DFT results

Compound & Space group & Method & Remark & Result \\
\hline
Fe6GaGe & Fm-3m, No. 225 & r2SCAN-L & - & magnetic moment per formula unit 13.76 μB \\
Ni5Si & Cmmm & DFT-PBEsol & - & magnetic moment per formula unit 0.78 μB \\
V2MoSe4Te2 & P-6m2 & rev-vdW-DF2 & another spin order may be lower & magnetic moment per formula unit 1.71 μB \\
Ba5PtSb2 & Pnma, No. 62 & r2SCAN+rVV10 & - & total spin moment 0.26 μB/formula unit \\
CsHSO4 & P-1, No. 2 & r2SCAN+rVV10 & - & net moment per formula unit 0.00 μB \\
Ti2Ag3 & Cmcm, No. 63 & DFT (LDA) & another spin order may be lower & total spin moment per formula unit 1.78 μB \\
Mg9In14GeS32 & P1, No. 1 & DFT-r2SCAN & - & magnetic moment per formula unit 0.00 μB \\
Sr2CaGeH2 & Cmcm & r2SCANh & - & magnetic moment per formula unit 0.00 μB \\
Cs2CuO3 & C2/c, No. 15 & DFT-r2SCAN & - & magnetic moment 3.0 μB per formula unit \\
TlBi2GaO6 & Pcc2, No. 27 & DFT-r2SCAN & - & net magnetic moment 0.00 μB per formula unit \\
AlB2-type MnB2 & P6/mmm, No. 191 & r2SCAN+rVV10 & - & total spin moment 0.00 μB/formula unit \\
MoRuCo4 & F-43m, No. 216 & DFT-r2SCAN & another spin order may be lower & total magnetic moment 7.63 μB/formula unit \\
Cs2BeO2 & P21/c & r2SCAN+rVV10 & - & magnetic moment per formula unit 0.00 μB \\
Li3Mg2Sn & P6_3/mmc, No. 194 & DFT-PBE & - & magnetic moment 0.00 μB/formula unit \\
Co2Ge & Pnma, No. 62 & DFT-PBEsol & - & total magnetic moment 1.11 μB/formula unit \\
Y2Ni2Pt5Al & P4/mbm, No. 127 & DFT-r2SCAN & - & magnetic moment per formula unit 0.56 μB \\
K2Cr6O13 & C2/m, No. 12 & PBE+U & another spin order may be lower & total magnetic moment 11.99 μB per formula unit \\
BiSbO3 & R3c & DFT-HSE06 & - & magnetic moment per formula unit 0.00 μB \\
Mg18Ti6O23 & Pmmm & DFT-r2SCAN & - & net moment 0.00 μB/formula unit \\
YZnAsO & P4/nmm, No. 129 & r2SCAN+rVV10 & - & total spin moment per formula unit 0.00 μB \\
KCu2S2 & I4/mmm & r2SCAN+rVV10 & - & total magnetic moment 0.00 μB/formula unit \\
InAsF6 & R-3, No. 148 & r2SCAN+rVV10 & - & magnetic moment 0.00 μB/formula unit \\
BiInSe3 & R3m, No. 160 & HSE06+D3 & - & total magnetic moment per formula unit 0.00 μB \\
La6MoO12 & R-3, No. 148 & DFT-r2SCAN & - & total magnetic moment 0.00 μB/formula unit \\
V4CrMn & P4/mmm & DFT-r2SCAN & - & magnetic moment 0.41 μB/formula unit \\
Rb3K(O2)4 & I-42m & DFT-r2SCAN & - & magnetic moment 0.00 μB per formula unit \\
Hg5Re2O10 & P2_1/c, No. 14 & r2SCAN+rVV10 & - & net magnetic moment 0.00 μB per formula unit \\
Cs3Cr2SnCl9 & C2, No. 5 & r2SCAN+U+rVV10 & - & total spin moment 8.00 μB per formula unit \\
Y2ThURu4 & I-42m & DFT-PBE & - & total spin moment 0.00 μB per formula unit \\
Sc4GeS3 & C2/m, No. 12 & r2SCAN+rVV10 & - & magnetic moment 0.00 μB per formula unit \\
YNi2B2 & I4/mmm, No. 139 & DFT-PBE & - & total magnetic moment per formula unit 0.00 μB \\
BaInGeH & R3m & r2SCAN+rVV10 & - & net magnetic moment per f.u. 0.00 μ_B \\